{"formula": "Ag1 Ga1 Mg2 Se4", "sg": "#121", "case": "electrons", "xc": "HSE06 + spin-orbit coupling", "highest power factor over relaxation time (300 K) [×10¹⁰ W/(m K² s)]": 1.7, "highest power factor over relaxation time (600 K) [×10¹⁰ W/(m K² s)]": 4.6, "highest power factor over relaxation time (900 K) [×10¹⁰ W/(m K² s)]": 8.2}
{"formula": "MgAlBO4", "sg": "Pnma", "case": "electrons", "xc": "r2SCAN + spin-orbit coupling", "highest power factor over relaxation time (300 K) [×10¹⁰ W/(m K² s)]": 2.8, "highest power factor over relaxation time (600 K) [×10¹⁰ W/(m K² s)]": 7.9, "highest power factor over relaxation time (900 K) [×10¹⁰ W/(m K² s)]": 14}
{"formula": "As2 P1", "sg": "#12", "case": "electrons", "xc": "HSE06 + spin-orbit coupling", "highest power factor over relaxation time (300 K) [×10¹⁰ W/(m K² s)]": 15, "highest power factor over relaxation time (600 K) [×10¹⁰ W/(m K² s)]": 43, "highest power factor over relaxation time (900 K) [×10¹⁰ W/(m K² s)]": 75}
{"formula": "Ba2 H7 O7 Tl1", "sg": "#15", "case": "holes", "xc": "r2SCAN + spin-orbit coupling", "remark": "The holes are so heavy that they may hop rather than move in bands, which the calculation assumes", "highest power factor over relaxation time (300 K) [×10¹⁰ W/(m K² s)]": 6.0, "highest power factor over relaxation time (600 K) [×10¹⁰ W/(m K² s)]": 5.7}
{"formula": "As1 Co1 Ti1", "sg": "#62", "case": "electrons", "xc": "r2SCAN + spin-orbit coupling", "remark": "The undoped crystal's own electrons and holes change the coefficient by 10 μV/K or more up to 10²⁰ per cm³ at 300 K, up to 10²¹ at 600 K and up to 10²¹ at 900 K, and the second set's often at heavier doping and lower temperature too. Those values hang on the overlap, and on giving electrons and holes the same relaxation time. r2SCAN can close a real gap. HSE06 gives these bands no gap", "highest power factor over relaxation time (300 K) [×10¹⁰ W/(m K² s)]": 4.5, "highest power factor over relaxation time (600 K) [×10¹⁰ W/(m K² s)]": 6.7, "highest power factor over relaxation time (900 K) [×10¹⁰ W/(m K² s)]": 4.0}
{"formula": "Y6NiBr10", "sg": "P-1", "case": "electrons", "xc": "r2SCAN + spin-orbit coupling", "remark": "The undoped crystal's own electrons and holes change the coefficient by 10 μV/K or more up to 10¹⁸ per cm³ at 600 K and up to 10¹⁹ at 900 K, and the second set's often at heavier doping and lower temperature too. Those values hang on the gap, and on giving electrons and holes the same relaxation time. r2SCAN usually makes a gap too narrow. HSE06 gives these bands a gap of 0.86 eV", "highest power factor over relaxation time (300 K) [×10¹⁰ W/(m K² s)]": 12, "highest power factor over relaxation time (600 K) [×10¹⁰ W/(m K² s)]": 25, "highest power factor over relaxation time (900 K) [×10¹⁰ W/(m K² s)]": 31}
{"formula": "ordered Ba0.5Sr1.5Sn", "sg": "#26", "case": "electrons", "xc": "HSE06 + spin-orbit coupling", "highest power factor over relaxation time (300 K) [×10¹⁰ W/(m K² s)]": 5.2, "highest power factor over relaxation time (600 K) [×10¹⁰ W/(m K² s)]": 16, "highest power factor over relaxation time (900 K) [×10¹⁰ W/(m K² s)]": 27}
{"formula": "CaAg2Te2", "sg": "P-3m1", "case": "holes", "xc": "r2SCAN + spin-orbit coupling", "highest power factor over relaxation time (with a coefficient of at least 100 microvolt per K, 300 K) [×10¹⁰ W/(m K² s)]": 5.9}
{"formula": "wurtzite CdSe", "sg": "#186", "case": "holes", "xc": "r2SCAN + spin-orbit coupling", "remark": "The undoped crystal's own electrons and holes change the coefficient by 10 μV/K or more up to 10¹⁸ per cm³ at 900 K, and the second set's often at heavier doping and lower temperature too. Those values hang on the gap, and on giving electrons and holes the same relaxation time. r2SCAN usually makes a gap too narrow. HSE06 gives these bands a gap of 1.45 eV", "highest power factor over relaxation time (with a coefficient of at least 100 microvolt per K, 600 K) [×10¹⁰ W/(m K² s)]": 18}
{"formula": "BaYAuTeSe2", "sg": "Cmcm", "case": "holes", "xc": "r2SCAN + spin-orbit coupling", "remark": "The undoped crystal's own electrons and holes change the coefficient by 10 μV/K or more up to 10¹⁸ per cm³ at 900 K, and the second set's often at heavier doping and lower temperature too. Those values hang on the gap, and on giving electrons and holes the same relaxation time. r2SCAN usually makes a gap too narrow. HSE06 gives these bands a gap of 1.43 eV", "highest power factor over relaxation time (300 K) [×10¹⁰ W/(m K² s)]": 6.3, "highest power factor over relaxation time (600 K) [×10¹⁰ W/(m K² s)]": 13, "highest power factor over relaxation time (900 K) [×10¹⁰ W/(m K² s)]": 21}
{"formula": "O6 Pd2 Pt1 Zn1", "sg": "#65", "case": "holes", "xc": "r2SCAN + spin-orbit coupling", "remark": "The undoped crystal's own electrons and holes change the coefficient by 10 μV/K or more up to 10²⁰ per cm³ at 300 K, up to 10²¹ at 600 K and up to 10²¹ at 900 K, and the second set's often at heavier doping and lower temperature too. Those values hang on the overlap, and on giving electrons and holes the same relaxation time. r2SCAN can close a real gap", "highest power factor over relaxation time (300 K) [×10¹⁰ W/(m K² s)]": 26, "highest power factor over relaxation time (600 K) [×10¹⁰ W/(m K² s)]": 36, "highest power factor over relaxation time (900 K) [×10¹⁰ W/(m K² s)]": 36}
{"formula": "Cl2 Hg3 O2", "sg": "#14", "case": "electrons", "xc": "r2SCAN + spin-orbit coupling", "remark": "The undoped crystal's own electrons and holes change the coefficient by 10 μV/K or more up to 10¹⁸ per cm³ at 600 K and up to 10¹⁹ at 900 K, and the second set's often at heavier doping and lower temperature too. Those values hang on the gap, and on giving electrons and holes the same relaxation time. r2SCAN usually makes a gap too narrow. HSE06 gives these bands a gap of 1.29 eV", "highest power factor over relaxation time (300 K) [×10¹⁰ W/(m K² s)]": 2.4, "highest power factor over relaxation time (600 K) [×10¹⁰ W/(m K² s)]": 6.4, "highest power factor over relaxation time (900 K) [×10¹⁰ W/(m K² s)]": 11}
{"formula": "Au1 Bi1 S1 Se1", "sg": "#160", "case": "electrons", "xc": "r2SCAN + spin-orbit coupling", "remark": "The undoped crystal's own electrons and holes change the coefficient by 10 μV/K or more up to 10¹⁹ per cm³ at 600 K and up to 10¹⁹ at 900 K, and the second set's often at heavier doping and lower temperature too. Those values hang on the gap, and on giving electrons and holes the same relaxation time. r2SCAN usually makes a gap too narrow. HSE06 gives these bands a gap of 0.71 eV", "highest power factor over relaxation time (300 K) [×10¹⁰ W/(m K² s)]": 2.7, "highest power factor over relaxation time (600 K) [×10¹⁰ W/(m K² s)]": 7.5, "highest power factor over relaxation time (900 K) [×10¹⁰ W/(m K² s)]": 13}
{"formula": "O4 Sr1 Y2", "sg": "#227", "case": "electrons", "xc": "r2SCAN + spin-orbit coupling", "highest power factor over relaxation time (with a coefficient of at least 100 microvolt per K, 300 K) [×10¹⁰ W/(m K² s)]": 2.8, "highest power factor over relaxation time (with a coefficient of at least 100 microvolt per K, 600 K) [×10¹⁰ W/(m K² s)]": 8.4, "highest power factor over relaxation time (with a coefficient of at least 100 microvolt per K, 900 K) [×10¹⁰ W/(m K² s)]": 33}
{"formula": "zircon-type SmAsO4", "case": "holes", "xc": "HSE06", "highest power factor over relaxation time (300 K) [×10¹⁰ W/(m K² s)]": 35, "highest power factor over relaxation time (600 K) [×10¹⁰ W/(m K² s)]": 58, "highest power factor over relaxation time (900 K) [×10¹⁰ W/(m K² s)]": 64}
{"formula": "Zn2SiO4 phase II", "case": "electrons", "xc": "HSE06 + spin-orbit coupling", "highest power factor over relaxation time (300 K) [×10¹⁰ W/(m K² s)]": 2.5, "highest power factor over relaxation time (600 K) [×10¹⁰ W/(m K² s)]": 7.0, "highest power factor over relaxation time (900 K) [×10¹⁰ W/(m K² s)]": 13}
{"formula": "stannite-type Cu2ZnGeS4", "case": "electrons", "xc": "r2SCAN + spin-orbit coupling", "remark": "The undoped crystal's own electrons and holes change the coefficient by 10 μV/K or more up to 10¹⁸ per cm³ at 900 K, and the second set's often at heavier doping and lower temperature too. Those values hang on the gap, and on giving electrons and holes the same relaxation time. r2SCAN usually makes a gap too narrow. HSE06 gives these bands a gap of 1.64 eV", "highest power factor over relaxation time (with a coefficient of at least 100 microvolt per K, 300 K) [×10¹⁰ W/(m K² s)]": 1.8}
{"formula": "Ca1 S2 Sn1", "sg": "#11", "case": "holes", "xc": "r2SCAN + spin-orbit coupling", "remark": "The undoped crystal's own electrons and holes change the coefficient by 10 μV/K or more up to 10¹⁸ per cm³ at 900 K, and the second set's often at heavier doping and lower temperature too. Those values hang on the gap, and on giving electrons and holes the same relaxation time. r2SCAN usually makes a gap too narrow. HSE06 gives these bands a gap of 0.81 eV", "highest power factor over relaxation time (600 K) [×10¹⁰ W/(m K² s)]": 19, "highest power factor over relaxation time (900 K) [×10¹⁰ W/(m K² s)]": 35}
{"formula": "Au1 S2 Sb2", "sg": "#11", "case": "holes", "xc": "HSE06 + spin-orbit coupling", "highest power factor over relaxation time (300 K) [×10¹⁰ W/(m K² s)]": 0.072, "highest power factor over relaxation time (600 K) [×10¹⁰ W/(m K² s)]": 0.31, "highest power factor over relaxation time (900 K) [×10¹⁰ W/(m K² s)]": 0.83}
{"formula": "Cd1 Ga4 Sb4 Se1", "sg": "#160", "case": "electrons", "xc": "HSE06 + spin-orbit coupling", "highest power factor over relaxation time (300 K) [×10¹⁰ W/(m K² s)]": 8.8, "highest power factor over relaxation time (600 K) [×10¹⁰ W/(m K² s)]": 29, "highest power factor over relaxation time (900 K) [×10¹⁰ W/(m K² s)]": 57}
{"formula": "ordered Cd0.5Zn0.5S", "sg": "#26", "case": "holes", "xc": "r2SCAN + spin-orbit coupling", "highest power factor over relaxation time (with a coefficient of at least 100 microvolt per K, 300 K) [×10¹⁰ W/(m K² s)]": 8.7}
{"formula": "AsSe2", "sg": "C2/m", "case": "holes", "xc": "HSE06 + spin-orbit coupling", "highest power factor over relaxation time (300 K) [×10¹⁰ W/(m K² s)]": 24, "highest power factor over relaxation time (600 K) [×10¹⁰ W/(m K² s)]": 59, "highest power factor over relaxation time (900 K) [×10¹⁰ W/(m K² s)]": 90}
{"formula": "Al2HfO5", "sg": "Cmcm", "case": "holes", "xc": "HSE06 + spin-orbit coupling", "highest power factor over relaxation time (300 K) [×10¹⁰ W/(m K² s)]": 14, "highest power factor over relaxation time (600 K) [×10¹⁰ W/(m K² s)]": 28, "highest power factor over relaxation time (900 K) [×10¹⁰ W/(m K² s)]": 35}
{"formula": "Ag2 Ge1 Mg1 O4", "sg": "#82", "case": "electrons", "xc": "HSE06 + spin-orbit coupling", "highest power factor over relaxation time (300 K) [×10¹⁰ W/(m K² s)]": 2.4, "highest power factor over relaxation time (600 K) [×10¹⁰ W/(m K² s)]": 6.7, "highest power factor over relaxation time (900 K) [×10¹⁰ W/(m K² s)]": 12}